Computed values

With r2SCAN+rVV10 with HSE06 band edges, we obtain for V3B2(100) on LaTaO4(100), fit 2 (remark: this method failed a lab check: a barrier's change between two metals on one substrate) a Schottky barrier to the conduction band of 0.426 eV and a Schottky barrier to the valence band of 4.57 eV.
Calculations on WAl5 [P6322] with vdW-DF2 yield a density of states N(E) averaged over approximately EF ± 0.4 eV of 0.189 states/eV per atom.
Calculations on positive charge carriers (holes) in RhSbO4 [I41md] with r2SCAN+SOC (remark: The undoped crystal's own electrons and holes change the coefficient by 10 μV/K or more up to 10¹⁸ per cm³ at 600 K and up to 10²⁰ at 900 K, and the second set's often at heavier doping and lower temperature too. Those values, of which some even have their sign reversed, hang on the gap, and on giving electrons and holes the same relaxation time. r2SCAN usually makes a gap too narrow. HSE06 gives these bands a gap of 1.98 eV) yield a Seebeck coefficient (1e+18 cm⁻³ doping, 600 K) of 476 uV/K, a Seebeck coefficient (1e+19 cm⁻³ doping, 600 K) of 602 uV/K, a Seebeck coefficient (1e+20 cm⁻³ doping, 600 K) of 409 uV/K and a Seebeck coefficient (1e+21 cm⁻³ doping, 600 K) of 214 uV/K.
Calculations on ScRhAs [P-62m] with r2SCAN yield an ε2^inter(3 eV) of 17 and an ε2^inter(5 eV) of 8.5.
Calculations on Ba2GeAs2 [P21/c] with r2SCAN+rVV10 shifted to the HSE06 gap yield a RI (long-wavelength limit) of 3.25, an optical permittivity ε_opt of 10.6, a n(589 nm) of 3.71, a long-wavelength Δn of 0.337, an optical anisotropy Δn (589 nm) of 1.006 and an E_onset (direct absorption, α = 1/μm) of 1.21 eV.
With r2SCAN+rVV10, we obtain for K2S3 [Cmc21] a rigidity modulus of 12 GPa and a Young's modulus of 31 GPa.
Calculations on YAgTe2 [P-3m1] with HSE06 yield a calculated energy band gap of 1.23 eV.
Calculations on a (101)-oriented surface of tetragonal WSi2 [I4/mmm] (terminated by Si over W) with r2SCAN yield a work function Φ of 5.12 eV. Measurements on WSi2 (I4/mmm) find a work function of 4.7 eV (300 K).